DFT results

formula	space group	theory	result
ScRu3Ga2	P-3m1	DFT (r2SCAN)	number of 4p electrons per gallium atom in filled states 2.1; centre of gravity of the occupied Ga 4p states with respect to the Fermi energy -3.17 eV
Sn2TaNbS4	P-6m2	DFT (r2SCAN)	number of 3p electrons per sulfur atom in filled states 4.5; centre of gravity of the occupied S 3p states with respect to the Fermi energy -4.08 eV
YCo5P3	Cmcm	DFT (r2SCAN)	number of 4d electrons per yttrium atom in filled states 2.2; centre of gravity of the occupied Y 4d states with respect to the Fermi energy -3.21 eV; number of 3d electrons per cobalt atom in filled states 7.9; centre of gravity of the occupied Co 3d states with respect to the Fermi energy -2.30 eV; number of 3p electrons per phosphorus atom in filled states 3.7; centre of gravity of the occupied P 3p states with respect to the Fermi energy -5.42 eV
BaW16O42(P2O7)2	C2/m	r2SCAN+U	number of 2p electrons per oxygen atom in filled states 4.8; centre of gravity of the occupied O 2p states with respect to the Fermi energy -5.57 eV